Computed values

We ran r2SCAN on Al2AgLa2 [No. 12] and found that its interband ε2 (3 eV) is 11 and its interband ε2 (5 eV) is 6.8.
We ran r2SCAN+rVV10 on SO [No. 79] and found that its net moment is 0.00 μB per atom.
When SnAu3Mg2La3 [No. 38] is calculated with r2SCAN, the permittivity at 633 nm (ε1) is -3.2 and the permittivity at 633 nm (ε2) is 21.
When BaCuCrTe3 [P21/m] (at 300 K) is calculated with r2SCAN+rVV10, the lattice thermal conductivity is 1.8 W/(m K), the isotopically pure lattice thermal conductivity is 1.8 W/(m K), the lattice thermal conductivity in 100 nm grains is 1.3 W/(m K), the lattice thermal diffusivity is 1.3 mm²/s, the isochoric heat capacity is 1.43 MJ/(m³ K) and the heat capacity weighted anharmonic linewidth percent of frequency is 2.5.
We ran r2SCAN on Sn3Au4CuSr2 [No. 115] and found that its states at the Fermi level per eV per atom of its element (Sr 4d) is 0.37, its states at the Fermi level per eV per atom of its element (Cu 3d) is 0.079, its states at the Fermi level per eV per atom of its element (Au 5d) is 0.091, its states at the Fermi level per eV per atom of its element (Sn 5s) is 0.040 and its states at the Fermi level per eV per atom of its element (Sn 5p) is 0.48.
When a K2C2O4(021) slab [No. 55] is calculated with r2SCAN+rVV10, the surface energy is 0.36 J/m².
When Hg3Gd [No. 194] is calculated with r2SCAN, the calculated band gap is 0.00 eV.
When spinel Cr2HgO4 is calculated with r2SCAN + spin-orbit coupling, the orbital moments (spins along a, Hg) is -0.002 μB and the orbital moments (spins along a, Cr) is -0.028 μB.